Simulation summary

GeO$_{2}$ (Pbcn); DFT (r2SCAN); bulk modulus B: 246 GPa; vs measured: GeO2 (amorphous): bulk modulus = 24 GPa (adiabatic)
SrY$_{2}$Ge$_{4}$O$_{12}$ (P4/nbm); DFT (r2SCAN); bulk modulus B: 118 GPa
LaMgZn (Pmma); DFT (r2SCAN); bulk modulus B: 41 GPa
Hf$_{3}$BN$_{2}$ (P$\bar{3}$m1); DFT (r2SCAN); bulk modulus B: 232 GPa
Ba$_{5}$ScNb$_{15}$O$_{23}$F$_{2}$ (I4mm); DFT (r2SCAN); bulk modulus B: 163 GPa
Y3MgAs3Te (I-43m); DFT (r2SCAN); bulk modulus B: 70 GPa
CuV$_{2}$O$_{6}$ (P$\bar{1}$); r2SCAN+U; bulk modulus B: 43 GPa
AlMoO3 (P21/m); r2SCAN+U; bulk modulus B: 126 GPa
ScCoRuSi (F$\bar{4}$3m); DFT (r2SCAN); bulk modulus B: 205 GPa
YScIr2Ga4 (Amm2); DFT (r2SCAN); bulk modulus B: 119 GPa
CoNi2 (C2/m); DFT (r2SCAN); bulk modulus B: 223 GPa
V6RhGa (Pm-3); DFT (r2SCAN); bulk modulus B: 209 GPa
Ba$_{3}$Fe$_{2}$O$_{8}$ (C2/m); r2SCAN+U; bulk modulus B: 75 GPa
Sr$_{2}$Pd$_{2}$Sn (C2/c); r2SCAN+rVV10; bulk modulus B: 59 GPa
LaRu$_{2}$AsSi (I4mm); MACE-MPA-0 (machine-learned potential); bulk modulus B: 130 GPa
TaBe (Cmcm); DFT (r2SCAN); bulk modulus B: 194 GPa
La5CuZn4 (P4/mmm); DFT (r2SCAN); bulk modulus B: 51 GPa
MgZr2 (C2/m); DFT (r2SCAN); bulk modulus B: 73 GPa
Nb$_{5}$As$_{3}$ (Pnma); DFT (r2SCAN); bulk modulus B: 187 GPa
V$_{3}$Mo (Fm$\bar{3}$m); DFT (LDA); bulk modulus B: 231 GPa
MgRh4Sn6 (I-42m); DFT (r2SCAN); bulk modulus B: 118 GPa
CaHfO$_{3}$ (R$\bar{3}$); DFT (r2SCAN); bulk modulus B: 142 GPa
YHf5N6 (C2/m); DFT (r2SCAN); bulk modulus B: 261 GPa
BaRh3Ge2 (Imma); DFT (r2SCAN); bulk modulus B: 132 GPa
Ge5Sb3 (Pm-3m); DFT (LDA); bulk modulus B: 72 GPa
Mg$_{3}$MoN$_{4}$ (P1); DFT (r2SCAN); bulk modulus B: 157 GPa
Ba$_{3}$SrO$_{3}$ (R3m); DFT (PBEsol); bulk modulus B: 37 GPa
CuPtRhS4 (Imma); DFT (r2SCAN); bulk modulus B: 116 GPa
MnS$_{2}$ (P$\bar{3}$m1); r2SCAN+rVV10; bulk modulus B: 37 GPa; vs measured: MnS2 (hauerite, Pa-3): bulk modulus = 76 GPa (static compression)
PbPd$_{2}$O$_{4}$ (I4$_{1}$/a); DFT (r2SCAN); bulk modulus B: 127 GPa
SrMg$_{11}$Ni (C2/m); DFT (r2SCAN); bulk modulus B: 40 GPa
TiWIr6 (P4/mmm); PET-OMat-S (machine-learned potential); bulk modulus B: 324 GPa